DFT results

According to DD-r²SCANH, Rh2O3(II)-type Ga2O3 (biaxially strained by -1% in the (100) plane) has a calculated energy band gap of 5.50 eV. In the lab, unstrained Ga2O3 (β, monoclinic) shows a band gap of 4.8 eV (approximate).
According to r²SCAN+rVV10, Rb3CuO2F2 in Cmcm has a net magnetization of 0.00 Bohr magnetons per atom.
According to DFT (r2SCAN), Zr4In3Al in P4/mmm, No. 123 has a free-carrier plasma frequency of 4.45 eV, a Fermi-surface rms average of vF of 5.29 ×10⁵ m/s, a ρλ of 14.1 ×10⁻¹⁶ Ω m², a smallest intraband plasma frequency of 2.61 eV, a largest intraband plasma frequency of 5.13 eV and a ρλ product along the best axis of 10.6 ×10⁻¹⁶ Ω m².
According to r²SCAN+U+rVV10, C4H8MnN2O6 in C2/c, No. 15 has a constant-volume specific heat capacity at 298 K of 1.04 J/(g K).
According to r²SCAN+rVV10, C13H18O2 in P-1 has a modulus of rigidity of 6.5 GPa, a Young's modulus E of 16.7 GPa, a Poisson's ratio of 0.28, a mass density of 1.33 g/cm^3, a bulk modulus −V(∂P/∂V) of 12.8 GPa and an AU of 1.2.
According to DFT (r2SCAN), LaCuMnSe3 in P2_1/m, No. 11 (remark: without LO-TO splitting) has a highest-frequency Γ mode without LO–TO splitting of 190 cm-1.
At the DFT (r2SCAN) level, Ca2Ni12P7 in P-6, No. 174 shows a dNN(Ni–P) of 2.14 Å and a dNN(Ca–P) of 2.85 Å.
At the r²SCAN+SOC level, Sr2SeS in P4/mmm shows a valence-band split-off energy of 0.26 eV, a spin-orbit-induced spin splitting in the valence band of 0.00 meV, a linear-in-k valence-band spin-splitting parameter of 0.00 eV Å, a spin splitting of the conduction band of 0.00 meV and a conduction-band spin-splitting coefficient α of 0.00 eV Å.
According to DFT (LDA), SiSe2 in I4/mcm (remark: doubtful: it includes the strain energy of another functional's geometry) has an energy relative to the I-42d phase of 30.70 meV atom⁻¹.
According to r²SCAN+rVV10, α2-Ti3Al(0001) deposited on β-Zr2N2S(0001) (remark: this method failed a lab check: work of separation) has a separation work of 3.43 J/m2.
According to DFT (r2SCAN), Hf(O2)(SO4) in Pnma, No. 62 has an effective electron mass in the b direction of 0.57 m₀ and an electron mass parallel to the c-axis of 4.7 m₀.
According to hybrid DFT (HSE06), C4H8ErNO8 in P2_1, No. 4 (remark: 4f levels left out) has a calculated smallest valence-to-conduction band separation at the same k-point of 6.25 eV.
According to HSE06+D3(BJ), C4H6As10 in P21/c has a calculated Eg^dir of 0.719 eV.
According to AM05, B8 MgTe (biaxially strained by +3% in the (11-20) plane) has a softest optical mode frequency at q = 0 (negative if unstable) of 84.21 cm-1, a mean electronic dielectric constant ε∞ of 9.090 and a static refractive index n(0) averaged over directions of 3.015.
At the DFT (r2SCAN) level, the (10-10) face of LaMg2 in P6_3/mmc, No. 194 (terminated by La2Mg over 2 Mg) shows an outward relaxation of surface La atoms relative to the slab center of -0.24 Å and an outward relaxation of surface Mg atoms relative to the slab center of -0.08 Å.
At the N12 level, Sc3RhGaAl2Sn2 in Amm2, No. 38 shows a DOS within ~0.4 eV of EF of 0.402 states/eV per atom.
According to DFT (r2SCAN), ThRh2Cd in P4/mmm, No. 123 has a Cd 4d orbital occupancy per atom of 9.9 and a band center ε_4d − EF of occupied Cd states of -9.74 eV.
According to DFT (r2SCAN), Sc2TiO5 in Cmcm (at 300 K) has a cutoff frequency for 50% of the phonon heat transport in 100 nm grains of 116 cm-1 and a cutoff frequency for 90% of the phonon heat transport in 100 nm grains of 323 cm-1.
At the DFT (r2SCAN) level, ScGaO3 in P6_3cm, No. 185 shows an E_f of -2.97 eV atom⁻¹.
At the r²SCAN+rVV10 level, BaHgGa2Br8 in R-3, No. 148 shows a dNN(Ga–Br) of 2.27 Å, a dNN(Ba–Br) of 3.25 Å and a dNN(Hg–Br) of 3.74 Å.
According to DFT (r2SCAN), ScZr2As3 in C2/m, No. 12 has a Sc-3d N(EF) per eV per Sc atom of 0.41, a Zr-4d N(EF) per eV per Zr atom of 0.67, an As-4s N(EF) per eV per As atom of 0.003 and an As-4p N(EF) per eV per As atom of 0.078.
According to DFT (r2SCAN), Li2MgGeSe4 in Pmn2_1, No. 31 has a m*h,a of 0.51 m₀, a m*h,∥c of 3.3 m₀ and a mh* (∥ b) of 7.5 m₀.
At the hybrid DFT (HSE06) level, Mn2Ge in P6_3/mmc, No. 194 (+1% (0001) biaxial strain, out-of-plane dimension fixed) (remark: doubtful; without LO-TO splitting) shows a highest-frequency Γ mode without LO–TO splitting of 210 cm-1.
According to DFT (r2SCAN), SrCuZn2 in R3m, No. 160 has a K0 of 52 GPa.
At the r²SCAN+rVV10 with HSE06 band edges level, 1L zirconium disulfide supported on rhenium(10-10) (remark: the sheet didn't stay whole; this method failed a lab check: a barrier's change between two contacts, against spectra) shows a Schottky barrier Φn of 0.745 eV and a Schottky barrier Φp of 1.241 eV.
At the r²SCAN+rVV10 level, Ba5Fe4S11 in Pmn2_1, No. 31 shows a mean Bader atomic volume of barium of 26.6 Å³, a mean Bader atomic volume of iron of 11.6 Å³ and a mean Bader atomic volume of sulfur of 30.4 Å³.
According to DFT (PBEsol), RbLi2P in R-3m, No. 166 has a softest optical mode frequency at q = 0 (negative if unstable) of 53.36 cm-1, a directionally averaged lattice thermal conductivity κL at 300 K of 2.544 W/mK, a κL (⊥ c, 300 K) of 3.376 W/mK, a c-axis lattice thermal conductivity at 300 K of 0.880 W/mK and an average κL at 300 K (isotopically pure) of 2.600 W/mK.
At the r²SCAN with HSE06 band edges level, Cu on Mg's site in CuMg2GaSe4 in I-42m (in the growth that favours it most) shows a formation energy at the VBM for charge state -1 of 1.29 eV.
According to DFT (r2SCAN), RhAg2Au8 in C2/m has a Rh-site Vzz of -2.25 ×10²¹ V/m², an EFG asymmetry parameter η at the Rh site of 0.31 and an Ag-site Vzz of 1.31 ×10²¹ V/m².
According to hybrid DFT (HSE06), RhSbTe in Pca2_1, No. 29 has a calculated energy band gap of 0.65 eV.
At the DFT (r2SCAN) level, ScVGe in I4/mmm, No. 139 shows a modulus of rigidity of 59 GPa and a Young's modulus E of 147 GPa.
According to DFT (r2SCAN), CaBi2B4O10 in P-1, No. 2 has a Bi 6s orbital occupancy per atom of 1.8, an occupied Bi 6s band center relative to the valence band maximum of -7.89 eV, a Bi 6p orbital occupancy per atom of 1.3, an occupied Bi 6p band center relative to the valence band maximum of -3.49 eV, a B 2p orbital occupancy per atom of 1.1 and an occupied B 2p band center relative to the valence band maximum of -5.31 eV.